Mg3Ni20P6 in No. 225
functional: r2SCAN
one-dimensional r.m.s. amplitude of vibration of magnesium atoms at 0 K: 0.056 angstrom
one-dimensional r.m.s. amplitude of vibration of nickel atoms at 0 K: 0.043 angstrom
one-dimensional r.m.s. amplitude of vibration of phosphorus atoms at 0 K: 0.042 angstrom